Compound; Symmetry; Functional; Result; measured
CsMgPO4; P21/c, #14; r²SCAN; "electronic permittivity 2.40; ionic permittivity 4.98; refractive index 1.55; birefringence 0.003; reflectance below the gap 0.046; electronic polarisability 9.08 Å³ per formula unit"; -
α-BeO; -; r2SCAN0; electronic permittivity 2.85; electronic permittivity 3 (wurtzite)
AgAlGeSe4; I-4, #82; HSE06; "electronic permittivity 6.64; refractive index 2.58; birefringence 0.011; reflectance below the gap 0.194; electronic polarisability 27.1 Å³ per formula unit"; -
LiNbO3-type NiTiO3; -; r2SCAN+U and HSE06; "electronic permittivity 5.19; ionic permittivity 16.4; refractive index 2.28; birefringence 0.136; reflectance below the gap 0.152; electronic polarisability 7.03 Å³ per formula unit"; -
RbGaS2; C2/c, #15; HSE06; "electronic permittivity 3.92; refractive index 1.98; birefringence 0.077; reflectance below the gap 0.108; electronic polarisability 12.2 Å³ per formula unit"; -
Mg2Ge3O8; P4332, #212; r²SCAN; "electronic permittivity 3.23; lowest optical vibration at Γ 120 cm⁻¹; highest vibration at Γ, with the longitudinal shift 798 cm⁻¹"; -
Dy3FeGaS7; P63, #173; HSE06; "electronic permittivity 6.53; refractive index 2.56; birefringence 0.046; reflectance below the gap 0.191; electronic polarisability 37.9 Å³ per formula unit"; -
Ba2Cu2Cd2S5; C2/m, #12; r²SCAN; "electronic permittivity 6.20; ionic permittivity 8.36; refractive index 2.49; birefringence 0.184; reflectance below the gap 0.182; electronic polarisability 38.5 Å³ per formula unit"; -